Simulation summary

## Mn<sub>11</sub>Fe(PO<sub>4</sub>)<sub>12</sub> (Pm, no. 6)
r²SCAN+U results
rigidity modulus: 35.0 GPa
Young's modulus: 85.1 GPa
Poisson's ratio: 0.21
ρ<sub>calc</sub>: 3.61 g cm⁻³
bulk modulus (K): 49.4 GPa
universal elastic anisotropy index: 4.1

## Y2Ti2O5S2 (I4/mmm)
r²SCAN results
rigidity modulus: 67.5 GPa
Young's modulus: 175 GPa
Poisson's ratio: 0.29
ρ<sub>calc</sub>: 4.25 g cm⁻³
bulk modulus (K): 140 GPa
universal elastic anisotropy index: 0.65

## K<sub>2</sub>MoO<sub>2</sub>S<sub>2</sub> (C2/c, no. 15)
r²SCAN+rVV10 results
rigidity modulus: 9.6 GPa
Young's modulus: 25.1 GPa
Poisson's ratio: 0.31
ρ<sub>calc</sub>: 2.86 g cm⁻³
bulk modulus (K): 20.1 GPa
universal elastic anisotropy index: 1.5

## Fe2Co2Al (R-3m)
r²SCAN results
rigidity modulus: 106 GPa
Young's modulus: 266 GPa
Poisson's ratio: 0.25
ρ<sub>calc</sub>: 7.34 g cm⁻³
bulk modulus (K): 175 GPa
universal elastic anisotropy index: 0.94

## Mg-Pd-Cu compound MgPd<sub>2</sub>Cu (P4/mmm, no. 123)
r²SCAN results
rigidity modulus: 45.6 GPa
Young's modulus: 123 GPa
Poisson's ratio: 0.35
ρ<sub>calc</sub>: 8.79 g cm⁻³
bulk modulus (K): 135 GPa
universal elastic anisotropy index: 4.1

## lanthanum oxide (La<sub>2</sub>O) (P4/mmm, no. 123)
r²SCAN results
rigidity modulus: 29.1 GPa
Young's modulus: 77.2 GPa
Poisson's ratio: 0.33
ρ<sub>calc</sub>: 7.05 g cm⁻³
bulk modulus (K): 73.7 GPa
universal elastic anisotropy index: 0.37

## KV(SO<sub>4</sub>)<sub>2</sub> (C2/m, no. 12)
r²SCAN+U results
rigidity modulus: 24.8 GPa
Young's modulus: 61.3 GPa
Poisson's ratio: 0.24
ρ<sub>calc</sub>: 2.82 g cm⁻³
bulk modulus (K): 31.5 GPa
universal elastic anisotropy index: 1.5

## magnesium zinc chromium oxide (Mg<sub>14</sub>ZnCrO<sub>16</sub>) (Pmmm, no. 47)
r²SCAN+U results
rigidity modulus: 120 GPa
Young's modulus: 291 GPa
Poisson's ratio: 0.21
ρ<sub>calc</sub>: 3.93 g cm⁻³
bulk modulus (K): 167 GPa
universal elastic anisotropy index: 0.25

## magnesium gallium oxide (MgGa<sub>12</sub>O<sub>19</sub>) (R-3, no. 148)
r²SCAN results
rigidity modulus: 84 GPa
Young's modulus: 218 GPa

## Ta10Ge6C (P-31m)
r²SCAN results
rigidity modulus: 113 GPa
Young's modulus: 290 GPa
Poisson's ratio: 0.28
ρ<sub>calc</sub>: 14.1 g cm⁻³
bulk modulus (K): 219 GPa
universal elastic anisotropy index: 0.11

## LaRuSi3 (I4mm)
r²SCAN results
rigidity modulus: 66 GPa
Young's modulus: 167 GPa

## C<sub>7</sub>H<sub>7</sub>MgNO<sub>6</sub> (C2/c, no. 15)
r²SCAN+rVV10 results
rigidity modulus: 20.2 GPa
Young's modulus: 50.5 GPa
Poisson's ratio: 0.25
ρ<sub>calc</sub>: 1.87 g cm⁻³
bulk modulus (K): 22.6 GPa
universal elastic anisotropy index: 5.2

## SrLaNiRuO<sub>6</sub> (Pc, no. 7)
r²SCAN+U results
rigidity modulus: 71.2 GPa
Young's modulus: 186 GPa
Poisson's ratio: 0.31
ρ<sub>calc</sub>: 6.58 g cm⁻³
bulk modulus (K): 160 GPa
universal elastic anisotropy index: 0.08

## Zr-Ti-Pd-In compound ZrTiPdIn (P4mm, no. 99)
r²SCAN results
rigidity modulus: 37.4 GPa
Young's modulus: 101 GPa
Poisson's ratio: 0.35
ρ<sub>calc</sub>: 7.99 g cm⁻³
bulk modulus (K): 114 GPa
universal elastic anisotropy index: 3.1

## hafnium titanium carbide (Hf<sub>3</sub>TiC<sub>4</sub>) (Pm-3m, no. 221)
r²SCAN results
rigidity modulus: 191 GPa
Young's modulus: 456 GPa
Poisson's ratio: 0.19
ρ<sub>calc</sub>: 10.9 g cm⁻³
bulk modulus (K): 245 GPa
universal elastic anisotropy index: 0.01

## Sr-Cu-Al compound SrCuAl (P4/nmm, no. 129)
r²SCAN results
rigidity modulus: 15.5 GPa
Young's modulus: 36.8 GPa
Poisson's ratio: 0.19
ρ<sub>calc</sub>: 4.01 g cm⁻³
bulk modulus (K): 9.9 GPa
universal elastic anisotropy index: 9.9

## Cs<sub>6</sub>Ag<sub>3</sub>MnTa<sub>2</sub>Te<sub>12</sub> (Fddd, no. 70)
r²SCAN+rVV10 results
rigidity modulus: 5 GPa
Young's modulus: 13 GPa

## magnesium molybdenum nitride (Mg<sub>3</sub>MoN<sub>4</sub>) (C2/m, no. 12)
r²SCAN results
rigidity modulus: 138 GPa
Young's modulus: 334 GPa

## GeSi (Pmma)
r²SCAN results
rigidity modulus: 62.8 GPa
Young's modulus: 151 GPa
Poisson's ratio: 0.20
ρ<sub>calc</sub>: 3.91 g cm⁻³
bulk modulus (K): 84.4 GPa
universal elastic anisotropy index: 0.26

## Y2ZrO5 (Pnma)
r²SCAN results
rigidity modulus: 75 GPa
Young's modulus: 194 GPa

## Ca-In-Sn compound Ca<sub>3</sub>In<sub>4</sub>Sn (Cmcm, no. 63)
r²SCAN results
rigidity modulus: 21.9 GPa
Young's modulus: 55.9 GPa
Poisson's ratio: 0.28
ρ<sub>calc</sub>: 5.13 g cm⁻³
bulk modulus (K): 42.3 GPa
universal elastic anisotropy index: 0.18

## TaV2Sb (Ama2)
r²SCAN results
rigidity modulus: 87.5 GPa
Young's modulus: 226 GPa
Poisson's ratio: 0.29
ρ<sub>calc</sub>: 10.5 g cm⁻³
bulk modulus (K): 177 GPa
universal elastic anisotropy index: 0.52

## barium lanthanum manganese silicide (BaLa<sub>2</sub>Mn<sub>6</sub>Si<sub>6</sub>) (I4/mmm, no. 139)
r²SCAN results
rigidity modulus: 55.0 GPa
Young's modulus: 128 GPa
Poisson's ratio: 0.17
ρ<sub>calc</sub>: 5.18 g cm⁻³
bulk modulus (K): 62.5 GPa
universal elastic anisotropy index: 0.57

## LaYO<sub>2</sub>Te (I4mm, no. 107)
r²SCAN results
rigidity modulus: 33.1 GPa
Young's modulus: 87.0 GPa
Poisson's ratio: 0.31
ρ<sub>calc</sub>: 6.18 g cm⁻³
bulk modulus (K): 77.2 GPa
universal elastic anisotropy index: 2.7